compound; space group; functional; conduction-band-edge exchange splitting ΔE_ex (G₀W₀/HSE06 + SOC) [eV]; fundamental gap from one-shot GW on top of HSE06 including spin–orbit effects [eV]; separation between the CBM and the lowest empty d state in spin-orbit-corrected one-shot GW starting from HSE06 [eV]
triclinic copper metavanadate (CuV2O6); P-1, #2; spin-polarised G0W0@HSE06 (with r2SCAN+U's spin-orbit coupling added); 0.00; 4.18; 0.00